We ran r2SCAN+rVV10 on CaH$_4$I$_2$O$_{10}$·4H$_2$O (space group No. 15) and found that its CBM effective mass is 0.91 m_0.

When the (001) surface of CrH16C8O2Br2 (space group P-1) (ending in half a plane of H over half a plane of H and C) is calculated with r2SCAN+rVV10, the surface relaxation Δz of the outer H atoms (relative to the slab center, outward positive) is -0.02 Å.

When a Se vacancy (VSe) in MgCdZn$_2$Se$_4$ (space group No. 121) (at the allowed chemical potentials that minimize its formation energy) is calculated with r2SCAN+rVV10 with HSE06 band edges, the formation energy E$_f$ of the defect with charge +2 for a Fermi level at the top of the valence band is -0.33 eV, the formation energy E$_f$ of the defect with charge +1 for a Fermi level at the top of the valence band is 1.03 eV, the formation energy E$_f$ of the defect with charge 0 for a Fermi level at the top of the valence band is 1.97 eV, the formation energy E$_f$ of the defect with charge -1 for a Fermi level at the top of the valence band is 4.67 eV and the formation energy E$_f$ of the defect with charge -2 for a Fermi level at the top of the valence band is 7.16 eV.

When S on Cl's site in Na6CdCl8 (space group Fm-3m) (site 24e at 0.24 0 0) is calculated with r2SCAN with HSE06 band edges, the (0/−1) acceptor level above the valence band is 2.54 eV and the (0/−1) acceptor level below the conduction band is 3.06 eV.

We ran HSE on the (010) surface of Fe2Pt3Al (space group Cmmm) (5.8 Å film) and found that its electronic density of states near the Fermi level (within about 0.2 eV) is 0.283 states/eV per atom, its spin polarization P close to the Fermi level is -37.55 % and its max. atomic spin moment m$_s$ is 3.528 μ_B.

We ran r²SCAN on Nb$_5$Ga$_2$Sn (space group No. 69) and found that its EFG V$_{zz}$ (Sn) is 8.24 ×10²¹ V/m² and its electric field gradient asymmetry η at the tin nucleus is 0.01.

We ran r²SCAN on NbRu<sub>2</sub>Ta<sub>2</sub>W (space group Cmmm) (-3% uniaxial strain along [001]) and found that its lowest q = 0 optical phonon frequency ν$_{opt}$ (minus sign if imaginary) is 101.0 cm-1.

We ran GGA-PBEsol on LuSbO4 (space group P21/c) (on the lattice of LuBiO4) and found that its calculated band gap is 1.86 eV.